Crystal	Space group	Method	Total spin moment per formula unit [μB]
tetragonal Zn5Se4I2	P-4m2, tetragonal	optB86b-vdW	0.00
tetragonal SrLa3SbSe4	P4/nmm, tetragonal	DFT-r2SCAN	0.00